Simulation summary

Formula & Space group & Functional & Result & lab value \\
\hline
Na2LaBiS4 & C2, #5 & r2SCAN+rVV10 & density 4.48 g/cc; formation energy with respect to competing phases 4 meV/atom; E_coh 4.17 eV per atom & - \\
CsFe(SO4)2 & P-3, #147 & r2SCAN+U & density 3.43 g/cc; formation energy with respect to competing phases -42 meV/atom & - \\
KCu4Se3 & P4/mmm & r2SCAN+rVV10 & density 5.80 g/cc; formation energy with respect to competing phases 14 meV/atom; E_coh 3.64 eV per atom; density of states at the Fermi level 0.36 per eV per atom & - \\
CdSc2O4 & Fd-3m, #227 & r2SCAN & density 4.86 g/cc; formation energy with respect to competing phases 2 meV/atom; E_coh 6.04 eV per atom & - \\
Tl2TeBr6 & P4/mnc, #128 & PBE & density 5.18 g/cc; formation energy with respect to competing phases 13 meV/atom; E_coh 2.26 eV per atom & - \\
Rh2Th3B2N3 & I4/mmm, #139 & r2SCAN & density 11.10 g/cc; formation energy with respect to competing phases 26 meV/atom; E_coh 6.88 eV per atom; density of states at the Fermi level 0.39 per eV per atom & - \\
Cs2CuO2 & Ibam, #72 & r2SCAN+rVV10 & density 5.45 g/cc; formation energy with respect to competing phases 157 meV/atom; E_coh 3.34 eV per atom & - \\
Dy4MgBi5 & P3m1, #156 & r2SCAN & density 8.87 g/cc; density of states at the Fermi level 0.308 per eV per atom & - \\
ThCl4 & I41/amd & PBE & density 4.36 g/cc; formation energy with respect to competing phases 14 meV/atom; E_coh 4.61 eV per atom & density = 4.59 g/cm³ (288 to 298 K), cohesive energy = 4.75 eV per atom (heats of formation) \\
LaPdZn4Ge2 & P4/mmm, #123 & r2SCAN & density 7.30 g/cc; formation energy with respect to competing phases 24 meV/atom; E_coh 3.19 eV per atom; density of states at the Fermi level 0.27 per eV per atom & - \\
PbBrCl & Pnma, #62 & r2SCAN+rVV10 & density 6.58 g/cc; formation energy with respect to competing phases -18 meV/atom; E_coh 3.24 eV per atom & - \\
Gd6S11 & C2, #5 & PBE & density 5.80 g/cc; formation energy with respect to competing phases 73 meV/atom; E_coh 5.07 eV per atom & - \\